DFT results

| Formula | Space group | Theory | Remark | Result |
|---|---|---|---|---|
| K3GdI6 | C2 | r2SCAN+rVV10 | - | unit cell volume (Z = 2) 927.2 Å³ |
| ZrTiGe2O8 | Immm | rigid-ion Morse (force field) | - | unit-cell volume 252.9 Å³; number of formula units Z 2; volume per atom 10.54 Å³ |
| Fe7NiAuB8 | Pmmn | r²SCAN | - | cell volume V 292.7 Å³; number of formula units Z 2 |
| lead(II) fluoride | P63/mmc, #194 | r2SCANh | - | volume of the conventional unit cell 88.80 Å³; number of atoms in the cell 6 |
| C12H6N2O2S | P21/c, #14 | HSE06+D3 | - | volume of the unit cell 1017 Å³; number of atoms in the cell 92 |
| L21 Co2FeGa | - | LDA | - | unit cell volume (Z = 4) 172.8 Å³ |
| fcc indium | - | PBE | - | unit-cell volume (4 atoms) 110.2 Å³ |
| NbS2Cl2 | C2/m, #12 | PBE+D3(BJ) | - | unit cell volume 420.9 Å³; number of atoms in the cell 20; volume per atom 21.05 Å³ |
| Cu3AlNi2 | P3m1, #156 | HISS | doubtful | volume of the conventional unit cell 72.74 Å³; number of formula units Z 1 |
| K3Sb2Cl9 | P321, #150 | MACE-MPA-0 (machine-learned potential) | - | volume of the conventional unit cell 481.5 Å³; number of formula units Z 1 |
| Sc2MgZrAs4 | Cmmm, #65 | r²SCAN | - | volume of the unit cell (16 atoms) 330.9 Å³ |
| Sn2S3Se | P-1, #2 | r2SCAN+D3(BJ)-ATM | - | volume of the unit cell 293.0 Å³; number of formula units Z 2; volume per atom 24.41 Å³ |
| Sb2AlNAs2 | P-3m1, #164 | r²SCAN | - | cell volume V 113.9 Å³; number of atoms in the cell 6 |
| RuPtGaAl | F-43m | revTPSS | - | unit cell volume (16 atoms) 218.5 Å³; volume per atom 13.66 Å³ |
| CaAg3Ge | P4mm, #99 | HSE06 | - | unit cell volume (5 atoms) 108.3 Å³ |
| CuPt-ordered In2SbAs | - | PBEsol | - | unit cell volume (hexagonal axes) 377.0 Å³; number of formula units Z 3 |
| Ca3Mg2Cu2As4 | P-3m1, #164 | PET-OMat-S+D3(BJ) (machine-learned potential) | - | unit cell volume 226.2 Å³; number of formula units Z 1; volume per atom 20.56 Å³ |
| Pd4BiAs3 | Imm2 | r²SCAN | - | cell volume (Z = 2) 295.6 Å³ |
| SnGeSi2O8 | Cmm2, #35 | PBE | - | cell volume V 231.0 Å³; number of atoms in the cell 24 |
| RbMg(CO3)2 | C2/c, #15 | r²SCAN | - | unit cell volume 533.2 Å³; number of formula units Z 4; volume per atom 13.33 Å³ |
| LaIrGe2Sn | I4mm, #107 | PBEsol | - | unit-cell volume 212.7 Å³; number of formula units Z 2; volume per atom 21.27 Å³ |
| SrCu4In | F-43m | WC | - | unit cell volume 387.6 Å³; number of atoms in the cell 24; volume per atom 16.15 Å³ |
| MgAu2Ga | P63/mmc, #194 | PBE | - | unit-cell volume (8 atoms) 149.9 Å³; volume per atom 18.74 Å³ |
| Cu3Si2Bi3 | P63/mmc | r2SCAN+rVV10 | - | unit cell volume 324.0 Å³; number of formula units Z 2; volume per atom 20.25 Å³ |
| Na6Nb5MoOF35 | P1 | optB86b-vdW | - | unit-cell volume 693.1 Å³; number of formula units Z 1 |
| HfZr3O8 | I-42m, #121 | PET-OMat-S (machine-learned potential) | - | cell volume 275.5 Å³; number of atoms in the cell 24 |
| BaSnTe2 | R-3m, #166 | MACE-MPA-0 (machine-learned potential) | - | unit cell volume (hexagonal axes) 461.0 Å³; number of atoms in the cell 12; volume per atom 38.42 Å³ |
| PbSi4O9 | P-6c2, #188 | PBEsol | - | unit cell volume (28 atoms) 336.9 Å³ |
| TlGdSe2 | R-3m, #166 | r²SCAN | - | unit cell volume (hexagonal axes, Z = 3) 356.8 Å³; volume per atom 29.73 Å³ |
| hafnium diselenide | P21/c, #14 | PBEsol | - | unit cell volume (12 atoms) 268.0 Å³ |
| K3Sb2 | P4/mbm, #127 | r²SCAN | - | unit cell volume (10 atoms) 411.6 Å³ |
| MgLa2SnO6 | R-3, #148 | SevenNet-l3i5 (machine-learned potential) | - | volume of the conventional unit cell (hexagonal axes) 397.5 Å³; number of atoms in the cell 30 |